Simulation summary

Task: estimate the r2SCAN+rVV10 with HSE06 band edges result for cubic ZnSe(100) on PbFCl-type LaSF(001).
Answer: valence offset (film less substrate) 1.43 eV and conduction offset (film less substrate) 1.42 eV

Task: estimate the r2SCAN+rVV10 with HSE06 band edges result for cubic AlP(110) on rhombohedral AlF$_3$(10$\bar{1}$4).
Answer: valence offset (film less substrate) 6.20 eV and conduction offset (film less substrate) -2.28 eV

Q: What does r2SCAN+rVV10 with HSE06 band edges give for cubic KBr(100) on tetragonal CdZnTe$_2$(100) [zincblende (110)]?
A: The valence offset (film less substrate) is -1.99 eV and the conduction offset (film less substrate) is 2.00 eV.

Task: estimate the HSE result for tetragonal ZnSnP$_2$(110) on tetragonal Ga$_2$AsP(112) [zincblende (110)], lattice match 3 (remark: not checked against measurements).
Answer: valence offset (film less substrate) -0.13 eV and conduction offset (film less substrate) -0.17 eV

Task: estimate the HSE result for tetragonal CdSnP$_2$(100) on zinc-blende BeTe(100), lattice match 2 (remark: not checked against measurements).
Answer: valence offset (film less substrate) -0.59 eV and conduction offset (film less substrate) -1.76 eV

Q: What does r2SCAN+rVV10 with HSE06 band edges give for F-43m GaP(100) on I-42d SiO2(001)?
A: The valence offset (film less substrate) is 3.53 eV and the conduction offset (film less substrate) is -2.09 eV.

Task: estimate the r2SCAN+rVV10 with HSE06 band edges result for chalcopyrite ZnSnSb$_2$(110) on chalcopyrite CuInTe$_2$(110) (remark: not checked against measurements).
Answer: valence offset (film less substrate) 0.44 eV and conduction offset (film less substrate) -0.03 eV

Q: What does r2SCAN+rVV10 with HSE06 band edges give for orthorhombic CoAsS(120) on tetragonal CuGaSe$_2$(101)?
A: The valence offset (film less substrate) is -0.223 eV and the conduction offset (film less substrate) is 0.198 eV.

Q: What does r2SCAN+rVV10 with HSE06 band edges give for P21/c La2Si2O7(001) on I41/amd CaCrO4(110)?
A: The valence offset (film less substrate) is 0.444 eV and the conduction offset (film less substrate) is 3.83 eV.

Task: estimate the r2SCAN+rVV10 with HSE06 band edges result for zinc-blende AlSb(100) on tetragonal BiOF(001), lattice match 2.
Answer: valence offset (film less substrate) 4.22 eV and conduction offset (film less substrate) 1.57 eV

Q: What does r2SCAN+rVV10 with HSE06 band edges give for monoclinic Zn$_3$Mo$_2$O$_9$(001) on tetragonal CaMoO$_4$(001)?
A: The valence offset (film less substrate) is 1.11 eV and the conduction offset (film less substrate) is 0.695 eV.

Task: estimate the r2SCAN+rVV10 with HSE06 band edges result for tetragonal Ca$_4$As$_2$O(001) on tetragonal BaSe$_3$(001).
Answer: valence offset (film less substrate) 0.372 eV and conduction offset (film less substrate) 0.374 eV